r²SCAN+rVV10 gives Mg₂In₂Te₅ [P3̄m1] an electron density of states mass of 0.16 m_e, an effective density of conduction states at 300 K of 1.6e+18 per cm³, a distance to the next conduction band of 0.79 eV, a hole mass of 1.2 m_e, a hole density of states mass of 4.8 m_e and an effective density of valence states at 300 K of 2.6e+20 per cm³.
r2SCAN gives K2MgPu3O12 [P-1] an electron density of states mass of 6.9 m_e, an effective density of conduction states at 300 K of 4.6e+20 per cm³, a distance to the next conduction band of its spin of 0.11 eV, a distance to the conduction bottom of the other spin of 0.06 eV, a hole mass of 29 m_e and a hole density of states mass of 13 m_e.
r²SCAN+rVV10 gives ZrP₂S₆ [Fdd2] an electron density of states mass of 5.4 m_e, an effective density of conduction states at 300 K of 3.2e+20 per cm³, a distance to the next conduction band of 0.00 eV, a hole mass of 2.2 m_e, a hole density of states mass of 5.0 m_e and an effective density of valence states at 300 K of 2.8e+20 per cm³.
r2SCAN gives BaMg₃GeN₄ [Cm] an electron density of states mass of 0.62 m_e, an effective density of conduction states at 300 K of 1.2e+19 per cm³, a distance to the next conduction band of 0.91 eV, a hole mass of 2.1 m_e, a hole density of states mass of 4.2 m_e and an effective density of valence states at 300 K of 2.1e+20 per cm³.
r2SCAN predicts that Cu2ICl [I-42d] has an electron density of states mass of 0.23 m_e, an effective density of conduction states at 300 K of 2.7e+18 per cm³, a distance to the next conduction band of 1.88 eV, a hole mass of 1.4 m_e, a hole density of states mass of 3.4 m_e and an effective density of valence states at 300 K of 1.6e+20 per cm³.
r2SCAN gives Ba₂B₁₀O₁₇ [P1̄] an electron density of states mass of 0.68 m_e, an effective density of conduction states at 300 K of 1.4e+19 per cm³, a distance to the next conduction band of 0.08 eV, a hole mass of 7.8 m_e, a hole density of states mass of 6.2 m_e and an effective density of valence states at 300 K of 3.9e+20 per cm³.
r2SCAN gives SbO(AsO4) [C2/c] an electron density of states mass of 0.44 m_e, an effective density of conduction states at 300 K of 7.3e+18 per cm³, a distance to the next conduction band of 2.36 eV, a hole mass of 4.5 m_e, a hole density of states mass of 6.2 m_e and an effective density of valence states at 300 K of 3.9e+20 per cm³.
r²SCAN+rVV10 gives K2NpPuBr8 [P-1] an electron density of states mass of 17 m_e, an effective density of conduction states at 300 K of 1.7e+21 per cm³, a distance to the next conduction band of its spin of 0.15 eV, a distance to the conduction bottom of the other spin of 1.63 eV, a hole mass of 49 m_e and a hole density of states mass of 9.3 m_e.
r²SCAN+U predicts that Ra₂UF₈ [C2/m] has an electron density of states mass of 13 m_e, an effective density of conduction states at 300 K of 1.2e+21 per cm³, a distance to the next conduction band of its spin of 0.08 eV, a distance to the conduction bottom of the other spin of 0.92 eV, a hole mass of 23 m_e and a hole density of states mass of 12 m_e.
r²SCAN+rVV10 gives C₁₀H₇Br₅O [P1̄] an electron density of states mass of 5.0 m_e, an effective density of conduction states at 300 K of 2.8e+20 per cm³, a distance to the next conduction band of 0.08 eV, a hole mass of 5.5 m_e, a hole density of states mass of 7.3 m_e and an effective density of valence states at 300 K of 5e+20 per cm³.
r²SCAN+rVV10 predicts that K₂Na₂TeS [P4mm] has an electron density of states mass of 0.29 m_e, an effective density of conduction states at 300 K of 3.9e+18 per cm³, a distance to the next conduction band of 1.43 eV, a hole mass of 1.3 m_e, a hole density of states mass of 10 m_e and an effective density of valence states at 300 K of 8.2e+20 per cm³.
r²SCAN+rVV10 gives K5H4Br [R-3m] an electron density of states mass of 1.5 m_e, an effective density of conduction states at 300 K of 4.7e+19 per cm³, a distance to the next conduction band of 0.36 eV, a hole mass of 9.1 m_e, a hole density of states mass of 9.7 m_e and an effective density of valence states at 300 K of 7.5e+20 per cm³.
r2SCAN gives Cs₂K₂NaReO₆ [C2/m] an electron density of states mass of 1.5 m_e, an effective density of conduction states at 300 K of 4.5e+19 per cm³, a distance to the next conduction band of 0.47 eV, a hole mass of 8.4 m_e, a hole density of states mass of 15 m_e and an effective density of valence states at 300 K of 1.5e+21 per cm³.
r2SCAN gives CuMgF₅ [C2/c] an electron density of states mass of 9.2 m_e, an effective density of conduction states at 300 K of 7.1e+20 per cm³, a distance to the next conduction band of its spin of 0.00 eV, a hole mass of 11 m_e, a hole density of states mass of 15 m_e and an effective density of valence states at 300 K of 1.5e+21 per cm³.
r²SCAN+rVV10 gives KTlPb2Cl8 [P2/m] an electron density of states mass of 3.5 m_e, an effective density of conduction states at 300 K of 1.7e+20 per cm³, a distance to the next conduction band of 2.15 eV, a hole mass of 1.1 m_e, a hole density of states mass of 1.3 m_e and an effective density of valence states at 300 K of 3.9e+19 per cm³.
r2SCAN predicts that NaBi2OsO6 [R3] has an electron density of states mass of 5.6 m_e, an effective density of conduction states at 300 K of 3.3e+20 per cm³, a distance to the next conduction band of its spin of 0.10 eV, a hole mass of 4.2 m_e, a hole density of states mass of 4.7 m_e and an effective density of valence states at 300 K of 2.6e+20 per cm³.